DFT results

r2SCAN gives TiTa5Nb6 (Immm) an energy above hull of 26 meV/atom, a cohesive energy of 6.90 eV/atom, a states at Fermi level of 1.47 per eV per atom, an unenhanced Sommerfeld coefficient of 41.8 mJ/(mol K²), a density of 11.64 g/cm³ and a formation energy with spin-orbit coupling of 0.018 eV/atom. r2SCAN predicts that Ag3Zn2Ga4 (P3m1) has an energy above hull of 104 meV/atom, a cohesive energy of 2.47 eV/atom, a states at Fermi level of 0.25 per eV per atom, an unenhanced Sommerfeld coefficient of 5.40 mJ/(mol K²) and a density of 7.99 g/cm³. r2SCAN gives PrZn (Pm-3m) an energy above hull of 0.0 meV/atom, a states at Fermi level of 1.03 per eV per atom, an unenhanced Sommerfeld coefficient of 4.86 mJ/(mol K²) and a density of 6.76 g/cm³. r2SCAN gives Y3CoPd (P2_1/m) an energy above hull of 30 meV/atom, a cohesive energy of 4.63 eV/atom, a states at Fermi level of 0.71 per eV per atom, an unenhanced Sommerfeld coefficient of 8.40 mJ/(mol K²) and a density of 5.96 g/cm³. r2SCAN gives Ti5Se8 (C2/m) an energy above hull of 0.0 meV/atom, a cohesive energy of 4.71 eV/atom, a states at Fermi level of 0.40 per eV per atom, an unenhanced Sommerfeld coefficient of 12.1 mJ/(mol K²) and a density of 5.31 g/cm³. r2SCAN gives CrAu6Zn (P4/mmm) an energy above hull of 35 meV/atom, a cohesive energy of 3.27 eV/atom, a states at Fermi level of 0.34 per eV per atom, an unenhanced Sommerfeld coefficient of 6.40 mJ/(mol K²), a density of 16 g/cm³ and a formation energy with spin-orbit coupling of -0.095 eV/atom. r2SCAN+rVV10 predicts that Ba7PdBi2O2 (I4/mmm) has an energy above hull of 77 meV/atom, a cohesive energy of 4.08 eV/atom, a states at Fermi level of 0.41 per eV per atom, an unenhanced Sommerfeld coefficient of 11.5 mJ/(mol K²), a density of 6.19 g/cm³ and a formation energy with spin-orbit coupling of -1.500 eV/atom. r2SCAN gives La3FeC4 (C2/m) an energy above hull of 38 meV/atom, a cohesive energy of 6.10 eV/atom, a states at Fermi level of 0.36 per eV per atom, an unenhanced Sommerfeld coefficient of 6.72 mJ/(mol K²) and a density of 6.25 g/cm³. r2SCAN+rVV10 gives Ba2Pd3AgSb4 (P-4m2) an energy above hull of 10 meV/atom, a cohesive energy of 4.02 eV/atom, a states at Fermi level of 0.43 per eV per atom, an unenhanced Sommerfeld coefficient of 10.1 mJ/(mol K²), a density of 8.00 g/cm³ and a formation energy with spin-orbit coupling of -0.805 eV/atom. r2SCAN predicts that Y5Sn3P (P6_3/mcm) has an energy above hull of 0.0 meV/atom, a cohesive energy of 4.87 eV/atom, a states at Fermi level of 0.19 per eV per atom, an unenhanced Sommerfeld coefficient of 4.05 mJ/(mol K²), a density of 5.72 g/cm³ and a formation energy with spin-orbit coupling of -1.123 eV/atom. r2SCAN+U predicts that MnAlIrO6 (P-31c) has an energy above hull of 121 meV/atom, a states at Fermi level of 0.26 per eV per atom, an unenhanced Sommerfeld coefficient of 5.40 mJ/(mol K²), a density of 7.16 g/cm³ and a formation energy with spin-orbit coupling of -1.821 eV/atom. r2SCAN gives MnCu4Ga (Cmmm) an energy above hull of 40 meV/atom, a cohesive energy of 3.69 eV/atom, a states at Fermi level of 0.28 per eV per atom, an unenhanced Sommerfeld coefficient of 3.96 mJ/(mol K²) and a density of 8.45 g/cm³. r2SCAN+U predicts that Ni3Mn2Sb(PO4)6 (P1) has an energy above hull of 118 meV/atom, a states at Fermi level of 0.05 per eV per atom, an unenhanced Sommerfeld coefficient of 4.0 mJ/(mol K²), a density of 3.77 g/cm³ and a formation energy with spin-orbit coupling of -2.020 eV/atom. r2SCAN predicts that La4AuGe (Pnma) has an energy above hull of 37 meV/atom, a cohesive energy of 4.50 eV/atom, a states at Fermi level of 0.68 per eV per atom, an unenhanced Sommerfeld coefficient of 9.66 mJ/(mol K²), a density of 7.52 g/cm³ and a formation energy with spin-orbit coupling of -0.677 eV/atom. r2SCAN predicts that La3Co2Ge2 (Immm) has an energy above hull of 131 meV/atom, a cohesive energy of 4.67 eV/atom, a states at Fermi level of 0.67 per eV per atom, an unenhanced Sommerfeld coefficient of 11.06 mJ/(mol K²) and a density of 6.77 g/cm³. r2SCAN predicts that Sc4Ir3Pt (R-3m) has an energy above hull of 29 meV/atom, a cohesive energy of 6.54 eV/atom, a states at Fermi level of 0.53 per eV per atom, an unenhanced Sommerfeld coefficient of 10.00 mJ/(mol K²), a density of 11.71 g/cm³ and a formation energy with spin-orbit coupling of -1.121 eV/atom.